Simulation summary

DFT-r2SCAN run on trigonal LaMgCu2Zn2 [P-3m1] finished: permittivity at 633 nm (ε1) = -7.3, permittivity at 633 nm (ε2) = 12
r²SCAN+U run on trigonal Sr3CrTa2O9 [P-3m1] finished: permittivity at 633 nm (ε1) = 2.6, permittivity at 633 nm (ε2) = 0.19
DFT-r2SCAN run on monoclinic Sc5S2 [C2/c] finished: permittivity at 633 nm (ε1) = -0.05, permittivity at 633 nm (ε2) = 12
DFT-r2SCAN run on hexagonal La2YCu6 [P6/mmm] finished: permittivity at 633 nm (ε1) = -13, permittivity at 633 nm (ε2) = 7.4
DFT-r2SCAN run on hexagonal Ca3PdGa3Si2 [P-62m] finished: permittivity at 633 nm (ε1) = 6.1, permittivity at 633 nm (ε2) = 26
DFT-r2SCAN run on orthorhombic PrRe4Si2 [Cmmm] finished: permittivity at 633 nm (ε1) = 10, permittivity at 633 nm (ε2) = 12
DFT-r2SCAN run on monoclinic Ba3Al2Ge2 [C2/m] finished: permittivity at 633 nm (ε1) = 7.9, permittivity at 633 nm (ε2) = 12
DFT-r2SCAN run on hexagonal Ca2CuAuP2 [P-6m2] finished: permittivity at 633 nm (ε1) = 24, permittivity at 633 nm (ε2) = 13